Compound	Symmetry	Functional	Remark	Result
Mg2In	Cmmm	r2SCAN meta-GGA	-	cell volume V (Z = 4) 268.8 Å³
SnBiSbSe4	R3m	DFT-LDA	-	cell volume V (hexagonal axes) 549.3 Å³; number of atoms in the cell 21
SbOBr	P4/nmm	rev-vdW-DF2	-	cell volume V 120.2 Å³; number of atoms in the cell 6; volume per atom 20.03 Å³
rutile nickel fluoride	-	DFT (PBE)	not the ground state	cell volume V (Z = 2) 69.54 Å³; volume per atom 11.59 Å³